With r2SCAN meta-GGA, we obtain for ZrTa<sub>2</sub>N<sub>3</sub> (space group Ima2, #46) a conventional cell volume of 287.2 Å³ and a number of atoms in the cell of 24. With MACE-MPA-0 (machine-learned potential), we obtain for CoPtFe<sub>3</sub> (space group P4mm, #99) a conventional cell volume (Z = 2) of 126.9 Å³. Calculations on Ti<sub>21</sub>Ge<sub>11</sub> (space group Amm2, #38) with r2SCAN meta-GGA yield a conventional cell volume of 1034 Å³ and a number of formula units Z of 2. With r2SCAN meta-GGA, we obtain for LiTaB3 (space group R-3m) a conventional cell volume (hexagonal axes) of 309.9 Å³ and a number of atoms in the cell of 30.